DFT results

Q: What does HSE06 give for PbSnLa2O2 (P4mm)?
A: The mixing enthalpy with respect to P4/nmm LaSnO and P4/nmm LaPbO is 2.440 meV per atom.